First-principles data

r2SCAN run on Cs6U5O12(AsO4)4 in P-1 finished: formation energy from the elements = -2.54 eV per atom